Computed values

| crystal | symmetry | theory | result |
|---|---|---|---|
| MnCo4Zn2 | Cmmm, No. 65 | r²SCAN + SOC | spin magnetisation 1.40 T |
| C44H22F4N4 | P-1, No. 2 | r²SCAN+rVV10 shifted to the HSE06 gap | refractive index at long wavelengths 2.39; electronic permittivity 5.73; refractive index at 589 nm 1.20; birefringence at long wavelengths 0.667; birefringence at 589 nm 2.452; onset of direct absorption at 1 per μm 0.82 eV |